DFT results

- CdZn3Se4 (Amm2), (001) surface, ending in half a plane of CdZn over Se, from the bulk band edges: r²SCAN+rVV10 surface electron affinity 3.9 eV
- antipolar orthorhombic HfO2(010), O termination above Hf, O and O, from the bulk band edges: HSE06 hybrid DFT surface electron affinity 2.7 eV; vs expt.: HfO2 (phase not stated): surface electron affinity = 2.7 eV
- Ag2Te4O11(010) (P-1), half a layer of O termination above half a layer of O and O, from the bulk band edges: HSE06 hybrid DFT surface electron affinity 5.3 eV
- LiAuS (Fddd), (111) surface, ending in half a plane of Au over Li, from the bulk band edges: HSE06 hybrid DFT surface electron affinity 3.3 eV
- breyite (CaSiO3) (P-1), (100) slab, O (out of CaO) termination above O, Ca (out of CaO) and SiO, from the bulk band edges: HSE06 hybrid DFT surface electron affinity 2.0 eV
- Ba3Sc2WO9(01-11) (P-3m1), O termination above Ba3O, from the bulk band edges: r2SCAN meta-GGA surface electron affinity 0.9 eV
- InBr2(001) (Pnna), d_slab = 15.5 Å: DFT (PBEsol) surface electron affinity 4.2 eV
- Na5WO4N(110) (Cmc21), half a layer of Na termination above N, O, half a layer of Na and NaWO, from the bulk band edges: HSE06 hybrid DFT surface electron affinity 0.2 eV
- GeGaSbSe (P3m1), sheet, 1-layer-thick film: HSE06+D3 surface electron affinity 3.9 eV
- CrV3O9 (C2/c), (10-1) surface, ending in O over O, from the bulk band edges: HSE06 hybrid DFT surface electron affinity 6.7 eV
- HfTi2Ni4Sb4(110) (I-42m), HfNi2Sb2 termination above Ni, from the bulk band edges: r2SCAN meta-GGA surface electron affinity 3.9 eV
- RbY3F10(100) (Fm-3m), Y termination above half a layer of Rb and 4 F, from the bulk band edges: r2SCAN meta-GGA surface electron affinity 0.1 eV
- MnSnSb2O8(010) (Cmmm), d_slab = 10.2 Å: HSE06 hybrid DFT (remark: not the ground state; doubtful) surface electron affinity 5.8 eV
- CaPb2Te3(11-20) (P-3m1), d_slab = 11.3 Å: r²SCAN+SOC surface electron affinity 4.1 eV
- Y3VO5(OH)3(001) (P21/m), 2 O termination above 3 H, from the bulk band edges: HSE06 hybrid DFT surface electron affinity 1.2 eV
- InSbS4(011) (P2/m), half a layer of Sb termination above 2 S, from the bulk band edges: r²SCAN+rVV10 surface electron affinity 5.3 eV
- Ba2Si3O8(102) (P21/c), Ba termination above O and O, from the bulk band edges: HSE06 hybrid DFT surface electron affinity -1.2 eV
- monoclinic SiAs(20-1), As termination above 2 As, from the bulk band edges: r²SCAN+rVV10 surface electron affinity 3.9 eV
- RbInP2O7 (P21/c), (001) surface, ending in half a plane of O over O, from the bulk band edges: HSE06 hybrid DFT surface electron affinity 2.5 eV
- Mg4TeSe2S(001) (P-4m2), half a layer of Te termination above Mg, from the bulk band edges: r²SCAN+rVV10 surface electron affinity 4.6 eV
- La3WO7(12-1) (P21/m), half a layer of O termination above O and O, from the bulk band edges: r²SCAN+U surface electron affinity 2.3 eV
- ordered In0.5Ga0.5N(101) (I-42d), half a layer of N termination above In, from the bulk band edges: HSE06 hybrid DFT surface electron affinity 3.4 eV
- antifluorite Be2C(110), half a layer of Be2C termination above Be2C, from the bulk band edges: r2SCAN meta-GGA surface electron affinity 2.9 eV
- RbI3(010) (Pnma), d_slab = 13.1 Å: mBEEF surface electron affinity 4.0 eV